ScOF (space group P21/c) / r²SCAN / static dielectric constant: 12.5